[DFT (r2SCAN)] Ti2Fe3Ge (space group R-3m, #166): energy above hull = 25 meV/atom, cohesive energy = 4.90 eV/atom, states at Fermi level = 0.36 per eV per atom, unenhanced Sommerfeld coefficient = 5.16 mJ/(mol K²), density = 6.91 g/cm³
[DFT (r2SCAN)] HfZr2Ni2Pd2Sb4 (space group Pm, #6): energy above hull = 121 meV/atom, cohesive energy = 4.77 eV/atom, states at Fermi level = 0.27 per eV per atom, unenhanced Sommerfeld coefficient = 7.0 mJ/(mol K²), density = 8.92 g/cm³, formation energy with spin-orbit coupling = -0.637 eV/atom
[DFT (r2SCAN)] Y6ZnSe3S2 (space group C2/m): energy above hull = 0.0 meV/atom, cohesive energy = 5.17 eV/atom, states at Fermi level = 0.32 per eV per atom, unenhanced Sommerfeld coefficient = 9.1 mJ/(mol K²), density = 5.34 g/cm³
[r2SCAN+U+rVV10] MnC4H4O4·4H2O (space group P-1, #2): isochoric heat capacity (50 K) = 57 J/(mol K), isochoric heat capacity (100 K) = 125 J/(mol K), isochoric heat capacity (200 K) = 212 J/(mol K), isochoric heat capacity (298 K) = 278 J/(mol K), isochoric heat capacity (600 K) = 405 J/(mol K), isochoric heat capacity (1000 K) = 490 J/(mol K)